First-principles data

We ran HSE06 on Sn on In's site next to a vacancy of In in zinc-blende InP (F-43m) (remark: Sn_In–v_In can rearrange into a lower defect) and found that its transition level above valence band (-1/-2) is 0.71 eV and its transition level below conduction band (-1/-2) is 0.64 eV.